RhPd (R-3m) by PET-MAD-S 1.6 (machine-learned potential) → unit-cell volume (hexagonal axes) 171.7 Å³, number of formula units Z 6
In₂TeSe₂ (I4₁md, #109) by r²SCAN+rVV10 → unit-cell volume (20 atoms) 678.2 Å³